Simulation summary

YF3 (P-3c1), Zr on Y's site | r2SCAN with HSE06 band edges | (2-/3-) triple acceptor level above the valence band: 8.85 eV | (2-/3-) triple acceptor level below the conduction band: 1.17 eV